Computed values

We ran r2SCAN on the La-Cd-In compound La2CdIn [Fm-3m, no. 225] and found that its R(450 nm) is 56 %, its R(550 nm) is 60 %, its R(633 nm) is 56 % and its R(650 nm) is 57 %.
We ran r2SCAN on the La-Ir-Al compound La4IrAl [F-43m, no. 216] and found that its D(EF) is 0.98 per eV per atom.
When the Mo-Rh-Ir compound MoRh2Ir [Amm2, no. 38] is calculated with r2SCAN, the ε2 at 3 eV excluding the intraband (Drude) term is 39 and the ε2 at 5 eV excluding the intraband (Drude) term is 9.4.
When a cadmium self-interstitial (Cd_i) in mercury cadmium oxide HgCd2O3 [R-3m, no. 166] is calculated with HSE06 (remark: further charges may be stable), the (+2/+1) level relative to the valence band maximum is 1.24 eV, the (+2/+1) level's depth below the conduction band minimum is 0.07 eV, the (+1/0) level relative to the valence band maximum is 1.30 eV and the (+1/0) level's depth below the conduction band minimum is 0.02 eV.
We ran r2SCAN on KAl3Si3O10(OH)2 [Cc, no. 9] and found that its minimum hydrogen–oxygen bond distance d_min is 0.96 Å, its minimum silicon–oxygen bond distance d_min is 1.60 Å, its minimum aluminum–oxygen bond distance d_min is 1.73 Å and its minimum potassium–oxygen bond distance d_min is 2.69 Å.
When LaBS3 [P21/m] (at 300 K) is calculated with r2SCAN, the lattice thermal conductivity along the a axis within a single 100 nm grain is 0.79 W/(m·K), the lattice thermal conductivity along the b axis within a single 100 nm grain is 1.3 W/(m·K) and the κL along c in a single 100 nm grain is 0.56 W/(m·K).
We ran r2SCAN+U on MnPtAsO6 [C2/c, no. 15] and found that its average on-site force constant of Mn is 199 N/m, its average on-site force constant of Pt is 771 N/m, its average on-site force constant of As is 468 N/m and its average on-site force constant of O is 254 N/m.
We ran r2SCAN on the Fe-Al compound FeAl6 [Cmcm, no. 63] and found that its λe-ph is 0.45, its Σλ_ν/λ for the three lowest phonon branches (ν = 1–3) is 21 %, its Tc is 0.84 K, its anisotropic Tc is 0.91 K, its superconducting transition temperature from the McMillan formula is 1.0 K and its Allen–Dynes Tc is 1.1 K.